First-principles data

When Na4Al3Ge3O12I (P-43n) is calculated with DFT (r2SCAN), the Cv(50 K) is 87 J/(mol K), the Cv(100 K) is 200 J/(mol K), the Cv(200 K) is 340 J/(mol K), the Cv(298 K) is 421 J/(mol K), the Cv(600 K) is 520 J/(mol K) and the Cv(1000 K) is 552 J/(mol K). We ran DFT (r2SCAN) on orthorhombic Mn2CuSrSe4 (Cmcm, orthorhombic) and found that its distance to the convex hull is 82 meV per atom, its atomisation energy per atom is 3.82 eV per atom, its total DOS at the Fermi energy is 0.41 per eV per atom, its Sommerfeld parameter γ from the bare DOS at EF is 7.76 mJ/(mol K²) and its density ρ is 5.50 g cm⁻³. We ran DFT (r2SCAN) on La8CuAl2 (C2/m) and found that its distance to the convex hull is 19 meV per atom, its atomisation energy per atom is 4.07 eV per atom, its total DOS at the Fermi energy is 0.83 per eV per atom, its Sommerfeld parameter γ from the bare DOS at EF is 21.4 mJ/(mol K²) and its density ρ is 6.03 g cm⁻³. We ran r2SCAN+rVV10 on trigonal Mn3Si2Te6 (P-31c, trigonal) and found that its Cv(50 K) is 121 J/(mol K), its Cv(100 K) is 196 J/(mol K), its Cv(200 K) is 243 J/(mol K), its Cv(298 K) is 258 J/(mol K), its Cv(600 K) is 271 J/(mol K) and its Cv(1000 K) is 273 J/(mol K). We ran PBEsol+DMFT on orthorhombic CuCa2O3 (Immm, orthorhombic) (biaxially strained by -2% in the (100) plane) (remark: doubtful: the run may have ended in a false, metastable or unconverged electronic or spin state) and found that its linear specific heat coefficient γ is 4.260 mJ/(mol K²). When RbLuO2 (R-3m) is calculated with DFT (r2SCAN), the entropy of lattice vibrations at 50 K is 11.2 J/(mol K), the entropy of lattice vibrations at 100 K is 35.6 J/(mol K), the entropy of lattice vibrations at 200 K is 78.4 J/(mol K), the entropy of lattice vibrations at 298 K is 110.8 J/(mol K), the entropy of lattice vibrations at 600 K is 175.6 J/(mol K) and the entropy of lattice vibrations at 1000 K is 225.2 J/(mol K). We ran PBEsol+DMFT on tetragonal V2Se (P4/nmm, tetragonal) (at the lattice parameters of V2Te) and found that its linear specific heat coefficient γ is 7.641 mJ/(mol K²). When tetragonal In3Ti (I4/mmm, tetragonal) is calculated with PBEsol+DMFT, the linear specific heat coefficient γ is 5.760 mJ/(mol K²). We ran DFT (r2SCAN) on rhombohedral Ho3Ce5N8 (R-3m, rhombohedral) and found that its distance to the convex hull is 25 meV per atom, its total DOS at the Fermi energy is 0.73 per eV per atom, its Sommerfeld parameter γ from the bare DOS at EF is 27.7 mJ/(mol K²), its density ρ is 8.72 g cm⁻³ and its net magnetic moment excluding Ho 4f moments is 0.00 μB per formula unit. We ran PBEsol+DMFT on Cr2Mn3Al (P4/mmm) and found that its linear specific heat coefficient γ is 12.522 mJ/(mol K²). When tetragonal Ni2PtCo3 (I41/amd, tetragonal) is calculated with PBEsol+DMFT, the linear specific heat coefficient γ is 129.18 mJ/(mol K²). We ran PBEsol+DMFT on Ag5CoAl4 (P4/mmm) (on the lattice of Ir5CoAl4) and found that its linear specific heat coefficient γ is 17.60 mJ/(mol K²). We ran DFT (r2SCAN) on Rh3IrIn4 (P4/mmm) and found that its distance to the convex hull is 19 meV per atom, its atomisation energy per atom is 4.56 eV per atom, its total DOS at the Fermi energy is 0.28 per eV per atom, its Sommerfeld parameter γ from the bare DOS at EF is 5.28 mJ/(mol K²), its density ρ is 12.07 g cm⁻³ and its ΔEf with SOC is -0.422 eV per atom. When monoclinic Ni5Ge3 (C2/c, monoclinic) is calculated with DFT (r2SCAN), the Cv(50 K) is 49.6 J/(mol K), the Cv(100 K) is 119.2 J/(mol K), the Cv(200 K) is 171.2 J/(mol K), the Cv(298 K) is 185.6 J/(mol K), the Cv(600 K) is 196.0 J/(mol K) and the Cv(1000 K) is 198.4 J/(mol K). We ran r2SCAN+U+rVV10 on ZnCr2F12 (P-1) and found that its entropy of lattice vibrations at 50 K is 33 J/(mol K), its entropy of lattice vibrations at 100 K is 104 J/(mol K), its entropy of lattice vibrations at 200 K is 238 J/(mol K), its entropy of lattice vibrations at 298 K is 346 J/(mol K), its entropy of lattice vibrations at 600 K is 576 J/(mol K) and its entropy of lattice vibrations at 1000 K is 759 J/(mol K). We ran DFT (r2SCAN) on cubic BiNiIn (F-43m, cubic) and found that its softest optical mode frequency at q = 0 (negative if unstable) is 114.5 cm^-1, its mean linear thermal expansivity at 300 K is 16.50 ppm/K, its thermodynamic Grüneisen parameter γth at 300 K is 2.154, its heat capacity Cp at 300 K is 76.26 J/(mol K) and its 298.15 K entropy is 131.85 J/(mol K). When monoclinic Sn2Ga6Mg (C2/m, monoclinic) is calculated with DFT (r2SCAN), the distance to the convex hull is 139 meV per atom, the atomisation energy per atom is 2.72 eV per atom, the total DOS at the Fermi energy is 0.36 per eV per atom, the Sommerfeld parameter γ from the bare DOS at EF is 7.65 mJ/(mol K²), the density ρ is 6.15 g cm⁻³ and the ΔEf with SOC is 0.086 eV per atom. We ran r2SCAN+rVV10 on tetragonal AlHg2CuSe4 (I-4, tetragonal) and found that its entropy of lattice vibrations at 50 K is 71.2 J/(mol K), its entropy of lattice vibrations at 100 K is 148.0 J/(mol K), its entropy of lattice vibrations at 200 K is 260.0 J/(mol K), its entropy of lattice vibrations at 298 K is 332.8 J/(mol K), its entropy of lattice vibrations at 600 K is 468.0 J/(mol K) and its entropy of lattice vibrations at 1000 K is 569.6 J/(mol K). When orthorhombic PtSi2 (Pnnm, orthorhombic) is calculated with r2SCAN, harmonic, the upper-to-lower edge frequency ratio of the lowest phonon band gap (r2SCAN, 1 if no gap) is 1.04, the DFT-r2SCAN zero point energy is 44.4 meV per atom and the vibrational contribution to the entropy at 298 K using the r²SCAN functional is 79.8 J/(mol K). When rhombohedral HgP2 (R3m, rhombohedral) is calculated with r2SCAN+rVV10, the entropy of lattice vibrations at 50 K is 32.4 J/(mol K), the entropy of lattice vibrations at 100 K is 57.9 J/(mol K), the entropy of lattice vibrations at 200 K is 93.6 J/(mol K), the entropy of lattice vibrations at 298 K is 118.8 J/(mol K), the entropy of lattice vibrations at 600 K is 167.7 J/(mol K) and the entropy of lattice vibrations at 1000 K is 205.2 J/(mol K). When a film, in (100) orientation, of Pt2CoZr (~8 Å slab cut parallel to {110} of the tetragonal parent structure, with Ir occupying the outermost Co sites) is calculated with PBEsol+DMFT, the linear specific heat coefficient γ is 15.192 mJ/(mol K²). When MgZrPt2Zn2 (P-3m1) is calculated with DFT (r2SCAN), the distance to the convex hull is 78 meV per atom, the atomisation energy per atom is 4.34 eV per atom, the total DOS at the Fermi energy is 0.53 per eV per atom, the Sommerfeld parameter γ from the bare DOS at EF is 7.56 mJ/(mol K²), the density ρ is 10.61 g cm⁻³ and the ΔEf with SOC is -0.706 eV per atom. We ran DFT (r2SCAN) on rhombohedral Cu3NiSc2 (R-3m, rhombohedral) and found that its distance to the convex hull is 28 meV per atom, its atomisation energy per atom is 4.34 eV per atom, its total DOS at the Fermi energy is 0.65 per eV per atom, its Sommerfeld parameter γ from the bare DOS at EF is 9.12 mJ/(mol K²) and its density ρ is 6.53 g cm⁻³. We ran PBEsol+DMFT on a 2D sheet of orthorhombic VS2 (Cmce, orthorhombic) (2-layer) and found that its linear specific heat coefficient γ is 11.394 mJ/(mol K²).